crystal & symmetry & functional & result \\
\hline
Sr2HgAs2 & Cmc21 & r2SCAN with spin-orbit coupling & r2SCAN spin splitting at the conduction band minimum 2 meV; Rashba coupling strength α$_{R}$ at the bottom of the conduction band in r2SCAN 0.31 eV Å; proportion of conduction band edge spin polarization along one axis, r2SCAN meta-GGA 86 %; overall proportion of CBM spin polarization along one axis from r2SCAN 86 %; valley splitting energy at the top of the valence band with the r2SCAN meta-GGA 0.000 meV \\
Li2Hg2GeSe5 & C2 & r2SCAN with spin-orbit coupling & r2SCAN spin splitting at the conduction band minimum 1 meV; Rashba coupling strength α$_{R}$ at the bottom of the conduction band in r2SCAN 0.15 eV Å; proportion of conduction band edge spin polarization along one axis, r2SCAN meta-GGA 77 %; overall proportion of CBM spin polarization along one axis from r2SCAN 77 %; valley splitting energy at the top of the valence band with the r2SCAN meta-GGA 0.000 meV \\
defect chalcopyrite mercury indium selenide & - & r2SCAN with spin-orbit coupling & r2SCAN spin splitting at the conduction band minimum 0.000 meV; VB-edge spin splitting Δ$_{v}$ from r2SCAN 0.000 meV; spin-orbit split-off energy Δ$_{SO}$ (r2SCAN) 0.354 eV; Rashba coupling strength α$_{R}$ at the bottom of the conduction band in r2SCAN 0.04 eV Å; valence-band-edge Rashba constant calculated with r²SCAN 0.04 eV Å \\
CsKPdI$_{6}$ & F-43m & r2SCAN with spin-orbit coupling & r2SCAN spin splitting at the conduction band minimum 0.000 meV; VB-edge spin splitting Δ$_{v}$ from r2SCAN 0.000 meV; linear-in-k spin-splitting parameter of the conduction band edge from r²SCAN 0.01 eV Å; valley splitting energy at the top of the valence band with the r2SCAN meta-GGA 0.000 meV \\
Nb$_{3}$TeI$_{7}$ & P3m1 & r2SCAN with spin-orbit coupling & r2SCAN spin splitting at the conduction band minimum 1 meV; VB-edge spin splitting Δ$_{v}$ from r2SCAN 10 meV; linear-in-k spin-splitting parameter of the conduction band edge from r²SCAN 0.05 eV Å; linear spin-splitting coefficient at the valence band maximum (r2SCAN) 0.13 eV Å; valley splitting energy at the top of the valence band with the r2SCAN meta-GGA 0.000 meV \\